First-principles data

r2SCAN meta-GGA predicts that tetragonal Ga5IrU (P4/mmm, tetragonal) has a total magnetic moment per atom of 0.00 μB per atom.
r2SCAN meta-GGA gives tetragonal InPtRhZr (I-4m2, tetragonal) a density of states at the Fermi energy of 0.17 per eV per atom.
r2SCAN meta-GGA gives the (10-11) surface plane of hexagonal SnMgNa2 (P6_3/mmc, hexagonal) (outermost layer Na, subsurface NaMg, from the bulk band edges) a conduction band minimum below the vacuum level of 2.65 eV.
RPA+ on r2SCAN's orbitals predicts that diffusion of Y-site Mg via Y vacancies in bixbyite yttrium oxide (charge state -4) (remark: The guest and the vacancy have formal charges of one sign, so they may repel, and be kept together only by the definition; this method missed its lab check) has an activation energy for 3D migration of 2.40 eV.
PET-OMat-S (machine-learned potential) predicts that tetragonal InIrCa2N (P4/mmm, tetragonal) has a volume of 20.5 Å³ per atom.
r2SCAN+U+rVV10 gives TiBr3 (P-1) a valence band edge splitting ΔEv between spin channels of 0.98 eV and an onset of opposite-spin states above the bottom of the conduction band of 0.60 eV.
r2SCAN+U predicts that the (10-14) surface plane of rhombohedral AlFeLa2O6 (R-3, rhombohedral) (outermost layer 2 O, subsurface La2FeAlO2) has a local magnetic moment of the topmost Fe atoms of 3.81 Bohr magnetons.
DFT (PBEsol) gives orthorhombic Al3Ga4Sb4As3 (Imm2, orthorhombic) (remark: without LO-TO splitting) an ω_max(Γ) of 353 cm^-1.
HSE06 hybrid DFT gives electrons in DyAgTe2 (P-421m) a Seebeck coefficient at 900 K and a carrier concentration of 1e+18 cm⁻³ of -665 μV K⁻¹, a Seebeck coefficient at 900 K and a carrier concentration of 1e+19 cm⁻³ of -468 μV K⁻¹, a Seebeck coefficient at 900 K and a carrier concentration of 1e+20 cm⁻³ of -278 μV K⁻¹ and a Seebeck coefficient at 900 K and a carrier concentration of 1e+21 cm⁻³ of -128 μV K⁻¹.
r2SCAN meta-GGA predicts that Na2BeB2O5 (C2/c) has a r.m.s. amplitude of vibration of boron parallel to the a axis at 298 K of 0.080 Å, an RMS atomic displacement (B, b axis, 298 K) of 0.078 Å, an rms displacement of B along c at 298 K of 0.099 Å, a r.m.s. amplitude of vibration of oxygen parallel to the a axis at 298 K of 0.095 Å, an RMS atomic displacement (O, b axis, 298 K) of 0.084 Å and an rms displacement of O along c at 298 K of 0.117 Å.
r2SCAN meta-GGA predicts that orthorhombic CoW2Mo (Ama2, orthorhombic) has an avg. distance from W to its 14 NNs of 2.843 Å.
r2SCAN+U predicts that orthorhombic CrCaB3O7 (Cmme, orthorhombic) has a formation energy relative to the convex hull of 0.0 meV atom⁻¹ and a crystallographic density Dx of 3.73 g cm⁻³.
DFT (PBEsol) predicts that cubic Mn6Hf2B (Fm-3m, cubic) has a near-Fermi-level density of states (DOS, window half-width ≈ 0.2 eV) of 0.911 states/eV per atom, a DOS spin polarization near EF of -32.46 % and a largest local spin magnetic moment μ_spin of 1.776 Bohr magnetons.
r2SCAN+rVV10 gives orthorhombic MgCaRaP2 (Cmc2_1, orthorhombic) a formation energy relative to the convex hull of 0.0 meV atom⁻¹, a cohesive energy of 3.77 eV/atom, a crystallographic density Dx of 4.32 g cm⁻³ and a DFT+SOC formation energy of -1.215 eV/atom.
r2SCAN meta-GGA predicts that tetragonal InFe2Ti3 (P4/mmm, tetragonal) has a Ti 3d partial density of states at the Fermi level per eV per Ti atom of 0.65, a Fe 3d partial density of states at the Fermi level per eV per Fe atom of 0.40, an In 5s partial density of states at the Fermi level per eV per In atom of 0.013 and an In 5p partial density of states at the Fermi level per eV per In atom of 0.18.
r2SCAN meta-GGA predicts that W3Mo (Cmmm) has a number of 5d electrons per tungsten atom in filled states of 4.9, a normalized first moment of the occupied W 5d projected density of states about EF of -3.24 eV, a number of 4d electrons per molybdenum atom in filled states of 5.2 and a normalized first moment of the occupied Mo 4d projected density of states about EF of -3.07 eV.